According to the RPA on formation and cohesion (on r²SCAN's orbitals), Ti₃N (P6₃22) has a cohesive energy E_coh from ACFDT-RPA of 5.61 eV/atom. At the the RPA on formation and cohesion (on r²SCAN's orbitals) level, SrMn2P2 (I4/mmm) shows a cohesive energy E_coh from ACFDT-RPA of 3.55 eV/atom. Experimentally, FeSe2 (phase not stated) has a formation enthalpy of -108.7 kJ/mol (298.15 K, derived from measured decomposition enthalpy at 857 K, decomposition calorimetry). At the the RPA on formation and cohesion (on r²SCAN's orbitals) level, FeSe2 (P-421m) shows a cohesive energy E_coh from ACFDT-RPA of 3.15 eV/atom and a formation energy in the random phase approximation of -0.17 eV/atom.